## Fr2RbTaPo4 (space group I-42m)
r2SCAN shifted to the HSE06 gap + SOC results
calculated excess of the optical onset over the energy gap: 0.02 eV
E_onset (direct absorption, α = 10/μm): 2.06 eV
α_dir(589 nm): 11 per μm
ideal PCE at 0.5 μm absorber thickness (direct transitions only): 32.2 %

## Ta3TeI4Cl3 (space group P3m1)
r2SCAN+rVV10 shifted to the HSE06 gap results
calculated excess of the optical onset over the energy gap: 0.00 eV
E_onset (direct absorption, α = 10/μm): 1.86 eV
α_dir(589 nm): 2.6 per μm
ideal PCE at 0.5 μm absorber thickness (direct transitions only): 28.6 %

## AgAl3As2Se2 (space group P-4m2)
r2SCAN shifted to the HSE06 gap results
calculated excess of the optical onset over the energy gap: 0.09 eV
E_onset (direct absorption, α = 10/μm): 3.53 eV
α_dir(589 nm): 0.61 per μm
ideal PCE at 0.5 μm absorber thickness (direct transitions only): 17.4 %

## BaLaAuSeS2 (space group Cmcm)
r2SCAN+rVV10 shifted to the HSE06 gap results
calculated excess of the optical onset over the energy gap: 0.17 eV
E_onset (direct absorption, α = 10/μm): 3.19 eV
α_dir(589 nm): 0.00 per μm
ideal PCE at 0.5 μm absorber thickness (direct transitions only): 9.8 %

## CeZnAsN (space group R-3m)
r2SCAN shifted to the HSE06 gap results
calculated excess of the optical onset over the energy gap: 0.29 eV
E_onset (direct absorption, α = 10/μm): 1.42 eV
α_dir(589 nm): 48 per μm
ideal PCE at 0.5 μm absorber thickness (direct transitions only): 22.5 %

## KRhTe2 (space group P-3m1)
r2SCAN shifted to the HSE06 gap + SOC results
calculated excess of the optical onset over the energy gap: 0.74 eV
E_onset (direct absorption, α = 10/μm): 1.65 eV
α_dir(589 nm): 53 per μm
ideal PCE at 0.5 μm absorber thickness (direct transitions only): 10.9 %

## RbCrP2Se4S3 (space group C2)
r2SCAN+rVV10 shifted to the HSE06 gap results
calculated excess of the optical onset over the energy gap: 0.05 eV
E_onset (direct absorption, α = 10/μm): 2.92 eV
α_dir(589 nm): 0.00 per μm
ideal PCE at 0.5 μm absorber thickness (direct transitions only): 9.5 %

## Na2CeMgTe4 (space group P2/m)
r2SCAN+rVV10 shifted to the HSE06 gap results
calculated excess of the optical onset over the energy gap: 0.16 eV
E_onset (direct absorption, α = 10/μm): 1.77 eV
α_dir(589 nm): 29 per μm
ideal PCE at 0.5 μm absorber thickness (direct transitions only): 28.8 %

## FrFeSe2 (space group C2/c)
r2SCAN+rVV10 shifted to the HSE06 gap results
calculated excess of the optical onset over the energy gap: 0.29 eV
E_onset (direct absorption, α = 10/μm): 2.75 eV
α_dir(589 nm): 0.00 per μm
ideal PCE at 0.5 μm absorber thickness (direct transitions only): 11.2 %

## Sr4P2O (space group P21/m)
r2SCAN+rVV10 shifted to the HSE06 gap results
calculated excess of the optical onset over the energy gap: 0.48 eV
E_onset (direct absorption, α = 10/μm): 2.08 eV
α_dir(589 nm): 10 per μm
ideal PCE at 0.5 μm absorber thickness (direct transitions only): 22.6 %

## Pb2Sb2S5 (space group Pnma)
r2SCAN+rVV10 shifted to the HSE06 gap results
calculated excess of the optical onset over the energy gap: 0.11 eV
E_onset (direct absorption, α = 10/μm): 2.10 eV
α_dir(589 nm): 10 per μm
ideal PCE at 0.5 μm absorber thickness (direct transitions only): 27.3 %

## Li6Mn5O10 (space group Cm)
r2SCAN+U shifted to the HSE06 gap results
calculated excess of the optical onset over the energy gap: 0.12 eV
E_onset (direct absorption, α = 10/μm): 2.31 eV
α_dir(589 nm): 0.00 per μm
ideal PCE at 0.5 μm absorber thickness (direct transitions only): 12.6 %